| crystal | space group | theory | abs(C_Q) for Ni [MHz] | Ni NQR frequency ν_NQR (highest line) [MHz] |
|---|---|---|---|---|
| AuNiV6 | Pm-3 | r2SCAN | 0.536 | 0.268 |